DFT results

Crystal, Symmetry, Theory, Remark, Result
MgZr3N, Pm-3m, r2SCAN, -, unit cell volume 92.25 Å³; number of formula units Z 1
W2MoCrN4, No. 156, PBE, doubtful, unit cell volume 78.22 Å³; number of atoms in the cell 8
CdGa2SnO6, P-3m1, rVV10, -, unit cell volume 126.8 Å³; number of formula units Z 1
MgNb2O6, No. 38, MACE-MPA-0 (machine-learned potential), -, unit cell volume 317.9 Å³; number of atoms in the cell 18